First-principles data

We ran r²SCAN on Hf2ZrNiPd3As4 in Pm and found that its volume is 17.6 Å³ per atom.